## γ-Ag2WO4 (Fd-3m)
r2SCAN results
unit cell volume: 817.0 Å³
number of atoms in the cell: 56